Simulation summary

| Formula | Symmetry | Functional | Rms displacement along one axis at 0 K (Ba) [Å] | Rms displacement along one axis at 0 K (La) [Å] | Rms displacement along one axis at 0 K (Zn) [Å] | Rms displacement along one axis at 0 K (O) [Å] |
|---|---|---|---|---|---|---|
| BaLa₂ZnO₅ | I4/mcm, No. 140 | r2SCAN | 0.038 | 0.033 | 0.040 | 0.064 |